First-principles data

ScZrGa2 (space group Amm2) / DFT (r2SCAN) / B0 102 GPa
copper molybdenum oxide Cu2Mo2O7 (space group P-1) / DFT (r2SCAN) / B0 74 GPa
Li6NBr3 (space group P2_1/c) / DFT (r2SCAN) / B0 26 GPa
ScCsSTe (space group R3m) / PET-OMat-S (machine-learned potential) / B0 36 GPa
MgCu3 (space group P63/mmc) / DFT (r2SCAN) / B0 108 GPa
SrIn6Zn4 (space group P-6m2) / MACE-MPA-0 (machine-learned potential) / B0 38 GPa
Ag4Ba4Si2Te9 (space group Pbam) / r2SCAN+rVV10 / B0 39 GPa
Hf2Fe2RhIrAl2 (space group P-4m2) / DFT (r2SCAN) / B0 207 GPa